First-principles data

InGaAl3P5 in Imm2 was studied in DFT (r2SCAN), where its directionally averaged hole effective mass (harmonic mean) equals 0.321 mₑ.
selenious anhydride in Pmc21 (ε_biax = +1% in the (010) plane) was studied in rev-vdW-DF2 (remark: doubtful: it relaxed to a cell whose proportions differ from the given one's by over 8%), where its directionally averaged hole effective mass (harmonic mean) equals 2.635 mₑ, its median optical transition energy E_med equals 6.232 eV, its energy relative to the unstrained structure equals 0.348 meV/atom and its ⟨σ_∥⟩ (tension positive) equals 0.649 GPa.
Within rev-vdW-DF2, Mg2TaN3 in C2/c is found to have a directionally averaged hole effective mass (harmonic mean) of 0.619 mₑ.
SnPb2S2I2 in C2/m was studied in DFT (PBEsol), where its directionally averaged hole effective mass (harmonic mean) equals 0.396 mₑ, its frequency of the highest optical mode at Γ in the computed cell equals 224.3 cm^-1 and its mixing energy relative to Pb3S2I2 and Sn3S2I2 in the C2/m structure equals 3.629 meV/atom.